Calculated properties

[r2SCAN] PtCoY2Si4 (No. 38): absorption of a small sphere in water (400 to 700 nm) = 17 μm²/μm³, absorption of a small sphere in water (700 to 1350 nm) = 7.6 μm²/μm³
[r2SCAN] ZnAg2Ba3 (No. 123): absorption of a small sphere in water (400 to 700 nm) = 28 μm²/μm³, absorption of a small sphere in water (700 to 1350 nm) = 14 μm²/μm³